Simulation summary

Crystal & Symmetry & Functional & Result \\
\hline
RhPd$_2$Pt$_6$ & C2/m & r2SCAN & mean Rh spin moment together with the spin it induces in its surroundings 1.24 μB; mean Pd spin moment together with the spin it induces in its surroundings 0.44 μB \\
Sr$_3$CuPtO$_6$ & C2/c & r2SCAN & mean Cu spin moment together with the spin it induces in its surroundings 1 μB \\